AuAl2 (Fm-3m, CaF2 type) was studied experimentally, and its Sommerfeld coefficient equals 3.03 mJ/(mol K²).
As measured, ZrV2 is found to have a Sommerfeld coefficient of 49.5 mJ/(mol K²).
CeNi (Cmcm, CrB type, low-temperature linear term) was studied experimentally, and its Sommerfeld coefficient equals 65 mJ/(mol K²).
As measured, Nb0.995Ti0.005 is found to have a Sommerfeld coefficient of 7.6 mJ/(mol K²).